Computed values

Q: What does DFT (LDA) give for Ba$_2$BiNbO$_6$ (space group Fm$\bar{3}$m, no. 225)?
A: The conventional cell volume is 617.5 Å³ and the number of formula units Z is 4.

Task: estimate the DFT (r2SCAN) result for Sc$_5$C$_2$ (space group C2/m, no. 12).
Answer: cell volume V 524.2 Å³ and number of formula units Z 4

Q: What does PET-OMat-S (machine-learned potential) give for Na (space group Im-3m)?
A: The unit-cell volume (2 atoms) is 73.87 Å³.

Task: estimate the optB86b-vdW result for As$_2$SSe$_2$ (space group R$\bar{3}$m, no. 166).
Answer: unit cell volume (hexagonal axes, Z = 3) 332.8 Å³

Task: estimate the DFT (PBEsol) result for YO$_2$ (space group C2/m, no. 12).
Answer: unit cell volume (Z = 4) 151.6 Å³ and volume per atom 12.63 Å³

Task: estimate the MACE-MPA-0 (machine-learned potential) result for Ga$_5$N$_2$P$_2$As (space group I$\bar{4}$m2, no. 119).
Answer: unit-cell volume (Z = 2) 347.9 Å³

Task: estimate the DFT (PBE) result for Tl$_2$AgCrF$_6$ (space group Fm$\bar{3}$m, no. 225).
Answer: cell volume V (Z = 4) 675.6 Å³

Q: What does DFT (LDA) give for ScGeBi$_3$Se$_7$ (space group P3m1, no. 156)?
A: The unit-cell volume is 304.5 Å³, the number of formula units Z is 1 and the volume per atom is 25.37 Å³.

Task: estimate the DFT (r2SCAN) result for Sr$_2$Mg$_3$O$_5$ (space group C2/m, no. 12).
Answer: unit cell volume (Z = 2) 251.6 Å³

Q: What does DFT (r2SCAN) give for ScF$_3$ (space group P6$_3$/mmc, no. 194)?
A: The unit cell volume is 79.31 Å³, the number of formula units Z is 2 and the volume per atom is 9.914 Å³.

Task: estimate the DFT (r2SCAN) result for CdPb$_2$SnS$_4$ (space group C2/m, no. 12).
Answer: volume of the conventional unit cell 392.3 Å³ and number of atoms in the cell 16

Task: estimate the DFT (LDA) result for B11 TiCu.
Answer: cell volume V (Z = 2) 53.33 Å³

Q: What does SevenNet-l3i5 (machine-learned potential) give for hexagonal FeGe?
A: The unit-cell volume is 86.42 Å³ and the number of formula units Z is 3.

Q: What does LAK give for TaW6Mo (space group R-3m)?
A: The volume of the conventional unit cell (hexagonal axes) is 394.8 Å³, the number of atoms in the cell is 24 and the volume per atom is 16.45 Å³.

Task: estimate the DFT (PBE) result for KNaH2 (space group P4/mmm).
Answer: cell volume V 75.02 Å³, number of formula units Z 1 and volume per atom 18.76 Å³

Task: estimate the DFT (r2SCAN) result for Pd$_5$Ge$_2$ (space group C2/c, no. 15).
Answer: unit cell volume (Z = 4) 430.1 Å³